DFT results

Crystal  Space group  observed  Functional  Heat capacity at constant pressure at 300 K by PBEsol [J/(mol K)]
FeSi-type cobalt monosilicide (CoSi)  -  heat capacity = 10.6 cal/(mol K) (293 K)  PBEsol, quasi-harmonic to first order, at constant pressure, with the electrons' part, if any  43.4
PdHg  P63/mmc  -  PBEsol, quasi-harmonic to first order, at constant pressure, with the electrons' part, if any  51.2
cadmium cyanamide (CdCN2)  R-3m  -  PBEsol, quasi-harmonic to first order, at constant pressure, with the electrons' part, if any  70.8
Tb4PtGa12  Im-3m  -  PBEsol, quasi-harmonic to first order, at constant pressure, with the electrons' part, if any  422
LiTb4Ga6Al6  Im-3m  -  PBEsol, quasi-harmonic to first order, at constant pressure, with the electrons' part, if any  406
CoNiSi4  R-3m  -  PBEsol, quasi-harmonic to first order, at constant pressure, with the electrons' part, if any  129.0
Lu2CoGe2  C2/m  -  PBEsol, quasi-harmonic to first order, at constant pressure, with the electrons' part, if any  123.0